Computed values

At the r²SCAN level, orthorhombic Ag3Y in No. 59 (no spin) shows a computed band gap of 0.00 eV.
According to r²SCAN, PdZn3 in Pm-3m has a computed band gap of 0.00 eV.
At the HSE level, monoclinic Np2InK3S6 in No. 12 shows a computed band gap of 1.07 eV.
According to DD-r²SCANH, trigonal actinium oxide in No. 164 (at 8 GPa) has a computed band gap of 6.08 eV.
At the HSE level, tetragonal CrLi3O4Cl in No. 129 shows a computed band gap of 3.98 eV.
According to DFT-LDA, monoclinic AlInAu2S2Se2 in No. 5 (-2% biaxial strain in the (010) plane) has a computed band gap of 1.57 eV.
According to r²SCAN, hexagonal Ho3LiGeS7 in No. 173 (remark: 4f levels left out) has a computed band gap of 2.44 eV.
At the LAK level, orthorhombic Sc4P3S in No. 65 shows a computed band gap of 0.00 eV.
At the HSE level, CeP5O14 in P1 shows a computed band gap of 4.75 eV.
According to HSE12s, tetragonal AuRhTa in No. 107 has a computed band gap of 0.00 eV.
At the HISS level, Ga2Al2As3Sb in C2 (-3% biaxial strain in the (001) plane, other dimensions held) shows a computed band gap of 1.79 eV.
According to HSE, orthorhombic FeCuBr4 in No. 20 has a computed band gap of 2.00 eV.
According to r²SCAN, orthorhombic Ga4PtMg in No. 63 has a computed band gap of 0.00 eV.
At the HSE level, the trigonal Ag2SrSeTe(11-20) surface in No. 156 (6.8 Å film) shows a computed band gap of 1.86 eV.
According to HSE, the hexagonal InAuHf(11-20) surface in No. 187 (9.3 Å film) has a computed band gap of 0.00 eV.
According to r²SCAN, tetragonal PdNiBaGe2 in No. 119 has a computed band gap of 0.00 eV.
According to PBEsol+U, trigonal Pb9Gd2La in No. 164 has a computed band gap of 0.00 eV.
According to HISS+SOC, rhombohedral Al3In2AsSb4 in No. 160 has a computed band gap of 0.50 eV.
According to HSE, CuAl2-type NiTa2 in No. 140 (-1.5% biaxial strain in the (001) plane) has a computed band gap of 0.00 eV. Measurements on unstrained NiTa2 (C16, I4/mcm) find a band gap of 0 eV (a metal, no gap).
At the HSE level, Ag3AsSe4 in Pmn21 shows a computed band gap of 0.93 eV.
According to HSE, tetragonal Al2CuAuSe4 in No. 82 has a computed band gap of 1.76 eV.
At the r²SCAN+rVV10 level, La3BSe6 in Cmc21 shows a computed band gap of 1.81 eV.
According to r²SCAN, orthorhombic InMg5La6 in No. 65 has a computed band gap of 0.00 eV.
According to HSE, cubic Si4C3Ge in No. 215 (-0.5% biaxial strain in the (001) plane) has a computed band gap of 0.00 eV.
At the r²SCAN level, the tetragonal Zn2Ag2Ca(100) surface in No. 139 (4.2 Å film) shows a computed band gap of 0.00 eV.
At the WC level, full-Heusler Ru2VSi (at 2.5 GPa) (remark: not the ground state) shows a computed band gap of 0.00 eV.
According to HSE, orthorhombic C5H8LiNO4 in No. 19 has a computed band gap of 6.32 eV.
According to HSE, tetragonal Cd2GeS4 in No. 121 has a computed band gap of 3.11 eV.
At the HSE level, monoclinic C14H18Br2N2O2 in No. 14 shows a computed band gap of 3.72 eV.
According to r²SCAN, hexagonal AlYCO in No. 186 has a computed band gap of 1.67 eV.
According to rMS-RPBEl, MgPd5 in Cmmm (+2.4% biaxial strain in the (001) plane, other dimensions held) has a computed band gap of 0.00 eV.
At the r²SCAN level, hexagonal Al4Ag6Sr in No. 187 shows a computed band gap of 0.00 eV.